Within r2SCAN+U, Bi4Mn6O19 in I23 is found to have a states at the Fermi level per eV per atom of its element (Bi 6s) of 0.28, a states at the Fermi level per eV per atom of its element (Bi 6p) of 0.029, a states at the Fermi level per eV per atom of its element (Mn 3d) of 0.21 and a states at the Fermi level per eV per atom of its element (O 2p) of 0.40. Within r2SCAN+rVV10, Ag3Bi2SnTe6 in C2/m is found to have a states at the Fermi level per eV per atom of its element (Ag 4d) of 0.048, a states at the Fermi level per eV per atom of its element (Bi 6s) of 0.029, a states at the Fermi level per eV per atom of its element (Bi 6p) of 0.060, a states at the Fermi level per eV per atom of its element (Sn 5s) of 0.26, a states at the Fermi level per eV per atom of its element (Sn 5p) of 0.044 and a states at the Fermi level per eV per atom of its element (Te 5s) of 0.006. Within r2SCAN+rVV10, Ba2CuHfSe5 in Cmc21 is found to have a states at the Fermi level per eV per atom of its element (Ba 5d) of 0.052, a states at the Fermi level per eV per atom of its element (Cu 3d) of 0.83, a states at the Fermi level per eV per atom of its element (Hf 5d) of 0.11 and a states at the Fermi level per eV per atom of its element (Se 4p) of 0.51. Within DFT-r2SCAN, LaMg2SnSi in I4mm is found to have a states at the Fermi level per eV per atom of its element (La 5d) of 0.96, a states at the Fermi level per eV per atom of its element (La 4f) of 0.14, a states at the Fermi level per eV per atom of its element (Sn 5s) of 0.071, a states at the Fermi level per eV per atom of its element (Sn 5p) of 0.41 and a states at the Fermi level per eV per atom of its element (Si 3p) of 0.39. Within DFT-r2SCAN, MgAl11 in P6/mmm is found to have a states at the Fermi level per eV per atom of its element (Al 3p) of 0.29. Ti6AgSn in P-6m2 was studied in DFT-r2SCAN, where its states at the Fermi level per eV per atom of its element (Ti 3d) equals 0.69, its states at the Fermi level per eV per atom of its element (Ag 4d) equals 0.066, its states at the Fermi level per eV per atom of its element (Sn 5s) equals 0.004 and its states at the Fermi level per eV per atom of its element (Sn 5p) equals 0.085. Within DFT-r2SCAN, Hf5MoFe4 in P4/mmm is found to have a states at the Fermi level per eV per atom of its element (Hf 5d) of 0.29, a states at the Fermi level per eV per atom of its element (Mo 4d) of 1.46 and a states at the Fermi level per eV per atom of its element (Fe 3d) of 0.57. Within DFT-r2SCAN, IrZnBi in I4/mmm is found to have a states at the Fermi level per eV per atom of its element (Ir 5d) of 0.52, a states at the Fermi level per eV per atom of its element (Zn 3d) of 0.013, a states at the Fermi level per eV per atom of its element (Bi 6s) of 0.069 and a states at the Fermi level per eV per atom of its element (Bi 6p) of 0.33. Sc6AsO12 in R-3 was studied in DFT-r2SCAN, where its states at the Fermi level per eV per atom of its element (Sc 3d) equals 0.052, its states at the Fermi level per eV per atom of its element (As 4s) equals 0.002, its states at the Fermi level per eV per atom of its element (As 4p) equals 0.003 and its states at the Fermi level per eV per atom of its element (O 2p) equals 0.60. ScHfRh2 in P4/mmm was studied in DFT-r2SCAN, where its states at the Fermi level per eV per atom of its element (Sc 3d) equals 0.56, its states at the Fermi level per eV per atom of its element (Hf 5d) equals 0.66 and its states at the Fermi level per eV per atom of its element (Rh 4d) equals 0.63. Within DFT-r2SCAN, La2ZnSi3 in P-6m2 is found to have a states at the Fermi level per eV per atom of its element (La 5d) of 0.29, a states at the Fermi level per eV per atom of its element (La 4f) of 0.052, a states at the Fermi level per eV per atom of its element (Zn 3d) of 0.004 and a states at the Fermi level per eV per atom of its element (Si 3p) of 0.11. Within DFT-r2SCAN, CrFeIr2 in Pmmm is found to have a states at the Fermi level per eV per atom of its element (Cr 3d) of 0.38, a states at the Fermi level per eV per atom of its element (Fe 3d) of 0.40 and a states at the Fermi level per eV per atom of its element (Ir 5d) of 0.45.